| Compound | Symmetry | System | Method | Remark | Result |
|---|---|---|---|---|---|
| Cs2SnGe3O9 | P63/m | - | DFT-r2SCAN | - | rms displacement at 298 K (Cs, c) 0.118 Å; rms displacement at 298 K (Cs, perpendicular to c) 0.117 Å; rms displacement at 298 K (Sn, c) 0.062 Å; rms displacement at 298 K (Sn, perpendicular to c) 0.073 Å; rms displacement at 298 K (Ge, c) 0.076 Å; rms displacement at 298 K (Ge, perpendicular to c) 0.072 Å |
| La₂PdSi₂ | C2/m, no. 12 | - | DFT-r2SCAN | - | resistivity times mean free path along worst axis 70.0 ×10⁻¹⁶ Ω m² |
| Rb₂ZnNp₃O₁₂ | C2/m, no. 12 | - | r2SCAN+U | - | net spin moment (with spin-orbit coupling) 0.95 μB per formula unit |
| LaIrIn₄ | Cmcm, no. 63 | - | DFT-r2SCAN | - | resistivity times mean free path along worst axis 34.8 ×10⁻¹⁶ Ω m² |
| Li3PaSe4 | P2/c | - | DFT-HSE06 | - | calculated least direct gap 2.30 eV; calculated band gap with spin-orbit coupling 2.12 eV |
| ZnCN₂ (zinc carbodiimide) | R3̄m, no. 166 | - | DFT-PBEsol | - | mean electronic relative permittivity 5.023; long-wavelength refractive index (mean over directions) 2.241; birefringence (extraordinary less ordinary index) 0.865 |
| AuSO4 | C2/c | - | DFT-r2SCAN | - | distance to the next valence band of its spin 1.01 eV |
| Ba₁₀InGa | I4/mmm, no. 139 | - | DFT (LDA) | doubtful: it includes the strain energy of another functional's geometry | formation energy -0.1 eV/atom |
| chalcopyrite LiGaTe2 | I-42d | - | r2SCAN+rVV10 | - | bulk modulus 32 GPa |
| Mg2InAl | R-3m | - | DFT-r2SCAN | - | quadrupole coupling size (In) 213 MHz; highest NQR line (In) 35.5 MHz; field gradient Vzz (Al) -2.34 ×10²¹ V/m²; field gradient's asymmetry (Al) 0.00; quadrupole coupling size (Al) 8.29 MHz; highest NQR line (Al) 2.49 MHz |
| MnFe₂In₃ | Cmmm, no. 65 | - | r2SCAN+rVV10 | - | calculated band gap 0.0 eV |
| NaTlMgTiNbTe₅ | Pm, no. 6 | - | DFT-r2SCAN | - | shear modulus 24 GPa; Young's modulus 61 GPa |
| Ta₂CoNi₆ | C2/m, no. 12 | - | DFT-r2SCAN | - | formation energy -0.2 eV/atom |
| β-trisilicon tetranitride | - | substitutional Bi on the Si site (Bi_Si) | r2SCAN with HSE06 band edges | - | zero phonon line (electron capture at charge 0) 3.86 eV; relaxation energy (electron capture at charge 0) 0.92 eV; mean phonon energy (electron capture at charge 0) 96 meV; lower bound on the Huang Rhys factor (electron capture at charge 0) 9.6; classical barrier to nonradiative capture (electron capture at charge 0) 2.35 eV; emission peak if radiative (electron capture at charge 0) 2.94 eV |
| SrCa₂S₃ | P3̄m1, no. 164 | - | DFT (LDA) | - | elastic Debye temperature 419.9 K |
| Mg₃(TeO₃)₂Cl₂ | C2/m, no. 12 | - | r2SCAN+rVV10 | - | energy above hull 39 meV/atom; cohesive energy 4.32 eV/atom; density 3.71 g/cm³; formation energy with spin-orbit coupling -1.994 eV/atom |
| CsAuH3 | I4/mmm | - | DFT-HSE06 | - | volume 20 Å³/atom |
| Ga2Te3 | Cc | Sm on Ga's site, site 4a at 0 0.09 0 | DFT-HSE06 | 4f levels left out | transition level above valence band (0/-2) 1.26 eV; transition level below conduction band (0/-2) 0.08 eV |
| HfBr2Cl | Amm2 | - | HSE06+D3 | - | calculated band gap 0.9 eV |
| La₅Rh | C2/m, no. 12 | - | DFT-r2SCAN | - | elastic constant (C44) 6.6 GPa; elastic constant (C55) 17.9 GPa; elastic constant (C66) 16.4 GPa; elastic constant (C15) -2.6 GPa; elastic constant (C25) -6.5 GPa; elastic constant (C35) 4.7 GPa |
| Ta3W2Mo | P4/mmm | - | DFT-r2SCAN | - | nearest neighbours (Ta–Mo) 2.79 Å; nearest neighbours (Ta–W) 2.79 Å |
| Ba2Cu3 | R-3m | - | DFT-PBEsol | doubtful | phonon-limited resistivity at 300 K 31 μΩ cm |
| a-Al₀.₅₁Si₀.₄₉OxNy (N/(N+O) = 0.22) | - | - | r2SCAN with HSE06's shift | a learned potential made the glass | calculated Tauc gap 5.593 eV; refractive index at 633 nm 1.702 |
| Pt₂Pb₅ | R3̄m, no. 166 | - | MACE-MPA-0 (machine-learned potential) | - | bulk modulus 50 GPa |
| amorphous ZrO₂ covered by largely disordered Ca₃Ir, with 7 O/nm² at the interface | - | - | DFT-r2SCAN | a learned potential made the glass; this method failed its lab check | effective work function 3.521 eV |
| LaZnAl | Imm2, no. 44 | (001) biaxial strain, ε = -2% | DFT-r2SCAN | - | longest distance from Zn to its first shell of neighbours 2.893 Å; strain normal to the (001) plane 1.841 % |
| BaTi₂O₅ (BT2) | C2/m, no. 12 | p-type conduction | HSE06 + spin-orbit coupling | - | Seebeck coefficient at 300 K (doping 1e+18 per cm³) 661 μV/K; Seebeck coefficient at 300 K (doping 1e+19 per cm³) 462 μV/K; Seebeck coefficient at 300 K (doping 1e+20 per cm³) 264 μV/K; Seebeck coefficient at 300 K (doping 1e+21 per cm³) 71 μV/K |
| La₂Ru₂Sn₂C | C2/m, no. 12 | - | DFT-r2SCAN | - | bulk modulus 89 GPa |
| InAlAs₂(001) contacted by Y₃Si₅ | - | - | DFT-r2SCAN | - | interface energy 0.24 J/m² |
| LiBaPaSe₃ | P2₁/m, no. 11 | - | r2SCAN+rVV10 | - | site moments (Pa) 1.28 μB |
| W₂Mo₃Ni | Cm, no. 8 | - | DFT-r2SCAN | - | volume 15 Å³/atom |
| Ba₂CaIn₂O₆ | I4/mmm, no. 139 | p-type conduction | r2SCAN + spin-orbit coupling | - | highest power factor over relaxation time (with a coefficient of at least 100 microvolt per K, 300 K) 6.6 ×10¹⁰ W/(m K² s) |